First-principles data

We ran r²SCAN+rVV10 with HSE06 band edges on a vertical WSe2/ZrSe2 heterostructure of monolayers and found that its Ec(top layer) - Ec(bottom layer) is 1.35 eV. When orthorhombic platinum silver phosphide (Pt5AgP2) [Immm, orthorhombic] is calculated with r2SCAN, the mean atomic volume is 15.9 Å³ per atom. We ran r²SCAN+rVV10 on monoclinic radium rhodium iodide (Ra4RhI4) [C2/m, monoclinic] and found that its density of states at the Fermi level with spin-orbit coupling is 0.27 per eV per atom. When orthorhombic B5O12Yb3 [Pmna, orthorhombic] is calculated with r2SCAN, the electron DOS mass mde is 15 mₑ, the conduction band effective density of states Nc at 300 K is 1.4e+21 per cm³, the gap to the next-higher conduction band in the same spin channel is 0.00 eV, the valence-band hole effective mass is 20 mₑ, the hole DOS effective mass is 8.9 mₑ and the valence band effective density of states Nv at 300 K is 6.7e+20 per cm³. When P63/mmc Ru(10-10) on P42/mnm MgF2(110), fit 2 is calculated with r²SCAN+rVV10 (remark: this method failed a lab check: work of separation), the work of separation W_sep is 0.788 J/m2. When rhombohedral La2IrAl3 intermetallic [R-3m, rhombohedral] is calculated with r2SCAN, the imaginary dielectric function ε2 (interband only) at 3 eV is 14 and the imaginary dielectric function ε2 (interband only) at 5 eV is 7.7. We ran PBEsol on monoclinic scandium indium tungsten nitride (ScInW2N6) [Pm, monoclinic] and found that its formation energy is -0.55 eV/atom. When LaCr4Se8 [R-3m] (at 600 K) is calculated with r2SCAN, the frequency below which phonons contribute 50% of κL in 100 nm grains is 44 1/cm and the frequency below which phonons contribute 90% of κL in 100 nm grains is 99 1/cm. When monoclinic yttrium gallium silicide (Y2Ga3Si2) [C2/m, monoclinic] is calculated with r2SCAN, the imaginary dielectric function ε2 (interband only) at 3 eV is 19 and the imaginary dielectric function ε2 (interband only) at 5 eV is 8.0. We ran r2SCAN on monoclinic Ca2Au2Al intermetallic [C2/m, monoclinic] and found that its real dielectric function ε1(633 nm) is -10 and its ε″(633 nm) is 12. We ran PBEsol+DMFT on cubic MgScIrNi intermetallic [F-43m, cubic] and found that its largest paramagnetic-state d-shell local moment at long times is 0.071 Bohr magnetons, its instantaneous d-shell moment (maximum over sites) is 0.962 Bohr magnetons and its quasiparticle mass enhancement 1/Z is 1.194. We ran EAM (force field) on tetragonal Ta3Pd2 intermetallic [I4/mmm, tetragonal] (biaxial ε∥ = +2%, (001) plane) (remark: without LO-TO splitting) and found that its highest-frequency Γ mode without LO–TO splitting is 154 1/cm. When orthorhombic zirconium chromium antimonide (ZrCrSb) [Pnma, orthorhombic] (+1.6% [010] uniaxial strain, lateral dimensions fixed) is calculated with HSE06, the magnetic moment per atom is 0.00 μB/atom. When a (111)-oriented surface of cubic Ti2NiIr intermetallic [Fm-3m, cubic] (top layer Ni, then Ti and, on the other side, top layer Ti, then Ir) is calculated with r2SCAN, the surface energy averaged over both terminations is 1.90 J/m2 and the average of the principal surface stresses (mean of both faces, tension positive) is 2.3 N/m. When an Al atom occupying a Si lattice site in rhombohedral rhodium nickel silicide (Rh4NiSi2) [R-3m, rhombohedral] (1 of 8 replaced) is calculated with r2SCAN, the density of states within about 0.4 eV of the Fermi energy is 0.628 states/eV per atom and the DOS spin polarization near EF is -27.71 %. When tetragonal NbRh2Al3 intermetallic [P4/mmm, tetragonal] (biaxial ε∥ = -2%, (001) plane) is calculated with HSE06 (remark: doubtful: the k-mesh, or the interpolation on it, may be too coarse), the density of states within about 0.2 eV of the Fermi energy is 0.305 states/eV per atom. We ran r2SCAN on orthorhombic LaAg10Al2 intermetallic [Fmmm, orthorhombic] and found that its R at λ = 450 nm is 65 %, its R at λ = 550 nm is 71 %, its R at λ = 633 nm is 74 % and its R at λ = 650 nm is 74 %. When monoclinic rubidium sodium uranium selenide (Rb3NaU3Se8) [C2/m, monoclinic] is calculated with HSE06, the computed minimum vertical gap between the valence and conduction bands is 2.39 eV. We ran PBEsol on orthorhombic indium aluminum antimonide (In4AlSb5) [Imm2, orthorhombic] and found that its Voigt–Reuss–Hill shear modulus is 22.17 GPa, its VRH Young's modulus is 57.06 GPa, its Voigt-Reuss-Hill Poisson ratio ν_VRH is 0.287, its hardness (Vickers, empirical estimate) is 3.348 GPa, its longitudinal sound speed in the polycrystalline material is 3.692 km/s and its vt (polycrystal) is 2.019 km/s. We ran r2SCAN on O-terminated diamond(100) contacted by LaRu2 and found that its interfacial energy σ is -3.77 J/m2. When Y6RuTe2 [P-62m] is calculated with r²SCAN+rVV10, the worst-axis resistivity scaling figure of merit ρ0 × λ is 40.7 ×10⁻¹⁶ Ω m². We ran LDA on cubic FRb3Te [Pm-3m, cubic] (biaxial ε∥ = +3%, (001) plane) and found that its min. optical phonon freq. at Γ (imag. as negative) is 42.86 1/cm. We ran r2SCAN on half-Heusler NiSbTi (remark: metallic, and in good metals electrons carry most of the heat) and found that its electronic part of the thermal conductivity at 300 K derived from the electrical resistivity via the W–F law is 14 W/mK, its ratio of bulk modulus to shear modulus is 2.01, its speed of sound (longitudinal) is 5.47 km/s, its transverse wave speed cT is 2.99 km/s, its Debye sound velocity vD is 3.34 km/s, its Debye temp. is 384 K and its minimal lattice thermal conductivity (k_min) is 0.95 W/mK. We ran r2SCAN on triclinic AsO4Ta [P-1, triclinic] and found that its mean atomic volume is 13.6 Å³ per atom.